Computed values

1. TeSeO₄ [Cc], neutral missing O atom (v_O), Wyckoff position 4a at (0.31, 0.11, 0.31), O-rich limit: r2SCAN defect formation energy 2.22 eV
2. In₇CuLa₂ [P4mm], neutral missing In atom (v_In) (site 2 of 5), 30 atoms per supercell, pure elements as reference: PBEsol defect formation energy -0.32 eV
3. Ir₇Fe [Fm-3m], neutral H in an interstitial position (Hᵢ), supercell of 32 atoms, under iridium-rich conditions: PBEsol defect formation energy 0.62 eV
4. ZnHgS₂ [Pm], neutral S self-interstitial (Sᵢ), 24 atoms per supercell, pure elements as reference: LDA (remark: doubtful: it includes the strain energy of another functional's geometry) defect formation energy 1.34 eV
5. Sn4Si4CGe7 [Pm], neutral Ge vacancy (site 2 of 7), 32-atom cell, from the pure elements: r2SCAN defect formation energy 2.55 eV
6. 2H-MoS₂, neutral missing S atom (v_S), in the sulfur-rich limit: r²SCAN+rVV10 defect formation energy 3.10 eV
7. Ti5N2 [P-1], neutral Ti vacancy (site 2 of 3), 28-atom cell, N-rich: r2SCAN defect formation energy 1.79 eV
8. Hf₄SiN₂ [Cmcm], neutral Hf self-interstitial (Hfᵢ), 42 atoms per supercell, pure elements as reference: r²SCAN+SOC (remark: doubtful: it includes the strain energy of another functional's geometry) defect formation energy 7.77 eV
9. Mg2CdZnS4 [I-42m], neutral Mg vacancy, Mg-rich: r2SCAN defect formation energy 6.11 eV
10. Sn₂InAgSe₂S₄ [I4₁/amd], neutral missing Ag atom (v_Ag), in the silver-rich limit: r2SCAN defect formation energy 1.18 eV
11. PtTiSe₃Te [P3m1], neutral H in an interstitial position (Hᵢ), 24 atoms per supercell, pure elements as reference: optB86b-vdW (remark: doubtful: it includes the strain energy of another functional's geometry) defect formation energy 0.87 eV
12. L12 Rh₃V, neutral missing vanadium atom (Va_V), in the vanadium-rich limit: r2SCAN defect formation energy 3.19 eV
13. In₃Pt₄La₂ [C2/m], neutral missing La atom (v_La), in the lanthanum-rich limit: r2SCAN defect formation energy 4.26 eV
14. Tl₃Lu₅ [P6₃/mcm], neutral missing Tl atom (v_Tl), supercell of 32 atoms, under thallium-rich conditions: PET-OMat-S (machine-learned potential) defect formation energy 1.84 eV
15. SmSe₂S [Cmcm], neutral missing S atom (v_S), in the sulfur-rich limit: r²SCAN+rVV10 defect formation energy 3.15 eV
16. Nb₄SrO₁₁ [P6₃22], neutral missing O atom (v_O), Wyckoff position 4f (1/3, 2/3, 0.03), O-rich conditions: r2SCAN defect formation energy 4.42 eV
17. Zr₄ScSe₈ [R-3m], neutral missing Zr atom (v_Zr) (site 2 of 2), 26 atoms per supercell, pure elements as reference: PET-OMAD-S (machine-learned potential) defect formation energy 4.47 eV
18. Zn2SeTe [P3m1], neutral Te interstitial, 36-atom cell, from the pure elements: PBEsol defect formation energy 2.22 eV
19. Ga₄BAs₅ [I-4], neutral Ga antisite on the B site (Ga_B), 40 atoms per supercell, pure elements as reference: PBEsol (remark: doubtful) defect formation energy -0.62 eV
20. β-MoB [Cmcm], neutral missing Mo atom (v_Mo), in the molybdenum-rich limit: r2SCAN defect formation energy 2.16 eV
21. Ta2RhC [R-3m], neutral Rh vacancy, 28-atom cell, from the pure elements: PBEsol defect formation energy 3.05 eV
22. MoNb₄CN₄ [P3m1], neutral Nb antisite on the Mo site (Nb_Mo), 40 atoms per supercell, pure elements as reference: PBEsol defect formation energy -0.86 eV
23. Ga₂In₄P₃As₃ [Pm], neutral In antisite on the Ga site (In_Ga) (next to 1 As and 3 P), 24 atoms per supercell, pure elements as reference: PBEsol defect formation energy 0.17 eV
24. Ti₂NbHf₃C₆ [C2/m], neutral Hf antisite on the Ti site (Hf_Ti), 24 atoms per supercell, pure elements as reference: r²SCAN+SOC (remark: doubtful: it includes the strain energy of another functional's geometry) defect formation energy -0.17 eV